When δ-lithium aluminum oxide is calculated with rigid-ion Morse (force field), the unit cell volume is 124.6 Å³ and the number of atoms in the cell is 16. When NaVMoO6 (space group No. 8) is calculated with r2SCAN meta-GGA, the cell volume V is 231.5 Å³ and the number of formula units Z is 2. When PdCuAgAu5 (space group No. 15) is calculated with PET-OMAD-S (machine-learned potential), the unit cell volume is 509.3 Å³, the number of atoms in the cell is 32 and the volume per atom is 15.92 Å³. We ran HSE06 hybrid DFT on Li7Lu7Cd2O16 (space group No. 8) and found that its unit cell volume is 776.3 Å³, its number of atoms in the cell is 64 and its volume per atom is 12.13 Å³. When Sn2CTe6 (space group No. 21) is calculated with PET-OMat-S (machine-learned potential), the conventional cell volume (Z = 2) is 812.8 Å³. When TiHfCN (space group No. 156) is calculated with DFT (PBEsol), the volume of the conventional unit cell (Z = 1) is 44.65 Å³. When ilmenite-type zinc metastannate is calculated with CHGNet 0.3.0 (machine-learned potential), the volume of the conventional unit cell (hexagonal axes, 30 atoms) is 358.0 Å³. We ran PET-OMAD-S (machine-learned potential) on MgHgS2 (space group No. 31) and found that its cell volume V is 190.4 Å³, its number of formula units Z is 2 and its volume per atom is 23.80 Å³. We ran r2SCAN meta-GGA on TlGe2PTe4 (space group No. 65) and found that its unit-cell volume is 444.0 Å³ and its number of formula units Z is 2. When Y10CdAg (space group No. 139) is calculated with DFT (PBEsol), the volume of the unit cell (24 atoms) is 689.1 Å³. We ran DFT (PBEsol) on ZrSc5Fe4Cu2 (space group No. 139) and found that its unit cell volume (Z = 2) is 366.8 Å³. We ran r2SCAN+rVV10 on CoNiPt2 (space group No. 123) and found that its cell volume V is 52.60 Å³ and its number of formula units Z is 1. We ran r2SCAN meta-GGA on BaAg(CN)3 (space group P21/m) and found that its unit-cell volume (16 atoms) is 300.5 Å³ and its volume per atom is 18.78 Å³. When Al2B (space group No. 166) is calculated with PET-OMAD-S (machine-learned potential), the unit cell volume (hexagonal axes) is 229.5 Å³ and the number of atoms in the cell is 18. When LaRhP (space group No. 109) is calculated with optB88-vdW, the unit-cell volume (12 atoms) is 252.4 Å³. We ran SevenNet-l3i5 (machine-learned potential) on CdZrCSe (space group No. 156) and found that its unit cell volume is 95.25 Å³ and its number of atoms in the cell is 4.